Calculated properties

Q: What does SevenNet-l3i5 (machine-learned potential) give for La2CoO4 [I4/mmm]?
A: The conventional cell volume is 194.5 Å³, the number of atoms in the cell is 14 and the volume per atom is 13.89 Å³.

Task: estimate the GGA-PBEsol result for YHf2B6 [P6/mmm].
Answer: unit-cell volume (9 atoms) 93.19 Å³

Q: What does PET-OMAD-S (machine-learned potential) give for GeTe₂Zn [P4/mmm]?
A: The unit cell volume (Z = 1) is 95.88 Å³.

Task: estimate the r²SCAN result for NiRuSe₄ [P2₁/c].
Answer: cell volume (12 atoms) 216.5 Å³

Q: What does r²SCAN+rVV10 give for Rb2HgHfI6 [R-3]?
A: The cell volume (hexagonal axes) is 1293 Å³ and the number of atoms in the cell is 30.

Task: estimate the r²SCAN+rVV10 result for Ca₂I₅SSb [C2/m].
Answer: conventional cell volume 1366 Å³ and number of atoms in the cell 36

Q: What does PBEsol+D3(BJ) give for InGeS3 [P-31m]?
A: The volume of the conventional unit cell is 209.2 Å³ and the number of formula units Z is 2.

Task: estimate the GGA-PBEsol result for Sr2ScTaO6 [P4/mmm].
Answer: volume of the unit cell (Z = 1) 132.1 Å³

Q: What does r²SCAN give for MgIn2Ga4 [Cmmm]?
A: The unit cell volume is 287.0 Å³ and the number of atoms in the cell is 14.

Q: What does GGA-PBEsol give for PdPt₃S₄Se₄ [P1̄]?
A: The unit cell volume is 255.1 Å³ and the number of formula units Z is 1.

Q: What does SevenNet-l3i5 (machine-learned potential) give for C₅PbSi₅Sn [Pm]?
A: The volume of the conventional unit cell is 177.0 Å³ and the number of formula units Z is 1.

Q: What does PBE+D3(BJ) give for H₂LiN [I4̄]?
A: The unit-cell volume is 238.0 Å³ and the number of atoms in the cell is 32.

Q: What does LDA give for Co₂PbSc [Fm3̄m]?
A: The cell volume (16 atoms) is 232.3 Å³.

Task: estimate the HSE result for INa [F4̄3m].
Answer: volume of the conventional unit cell (Z = 4) 363.4 Å³ and volume per atom 45.42 Å³

Q: What does r²SCAN+rVV10 give for K7O2Br3 [I4/mmm]?
A: The unit cell volume (24 atoms) is 697.4 Å³ and the volume per atom is 29.06 Å³.

Task: estimate the GGA-PBEsol result for CCa₂Fe₂Pb₂ [C2/m].
Answer: cell volume 276.8 Å³ and number of atoms in the cell 14

Q: What does HSE give for Mn₂O₇Ta₂ [C2/m] (remark: not the ground state)?
A: The volume of the unit cell is 316.8 Å³ and the number of formula units Z is 2.

Q: What does PET-OMAD-S (machine-learned potential) give for Ag₂PSbSr₂ [P6̄m2]?
A: The unit-cell volume (6 atoms) is 150.7 Å³.

Q: What does optB86b-vdW give for Hf₂NZr [Cmmm]?
A: The unit cell volume is 139.3 Å³ and the number of atoms in the cell is 8.

Task: estimate the r²SCAN result for chalcopyrite Sb₂SiZn.
Answer: conventional cell volume (Z = 4) 439.2 Å³

Task: estimate the GGA-PBE result for Tm4Pt7Al6 [Im-3m].
Answer: unit cell volume 604.5 Å³, number of formula units Z 2 and volume per atom 17.78 Å³

Task: estimate the GGA-PBEsol result for HfO₈SiTi₂ [P2/m].
Answer: volume of the unit cell 122.5 Å³ and number of atoms in the cell 12

Q: What does LDA give for MoS₃TeW [P3m1]?
A: The cell volume is 111.3 Å³, the number of formula units Z is 1 and the volume per atom is 18.55 Å³.

Task: estimate the r²SCAN result for Ni₂Pt₉Rh [P4/mmm].
Answer: cell volume V 174.4 Å³, number of formula units Z 1 and volume per atom 14.53 Å³

Task: estimate the r²SCAN+rVV10 result for IrTeZr [P4/nmm].
Answer: volume of the unit cell (Z = 2) 128.4 Å³ and volume per atom 21.40 Å³

Q: What does r²SCAN give for La3IrAl3Si2 [P-62m]?
A: The volume of the conventional unit cell (9 atoms) is 199.3 Å³ and the volume per atom is 22.15 Å³.

Task: estimate the r²SCAN result for BaSrSn [P-62m].
Answer: volume of the conventional unit cell 374.0 Å³, number of formula units Z 3 and volume per atom 41.56 Å³

Task: estimate the GGA-PBEsol result for GaInO₃ [Cm].
Answer: cell volume V (20 atoms) 239.2 Å³

Q: What does rev-vdW-DF2 give for Sn2SeTe [P21/m]?
A: The cell volume V (16 atoms) is 474.8 Å³ and the volume per atom is 29.68 Å³.

Task: estimate the GGA-PBEsol result for AgAl₅BaNi [C2/c].
Answer: conventional cell volume (32 atoms) 610.6 Å³ and volume per atom 19.08 Å³

Task: estimate the revPBE+D3 result for h-InO₃Y.
Answer: unit cell volume 424.5 Å³, number of atoms in the cell 30 and volume per atom 14.15 Å³

Task: estimate the PBEsol+D3 result for Al₂GaMgZn [I4mm].
Answer: cell volume (10 atoms) 176.6 Å³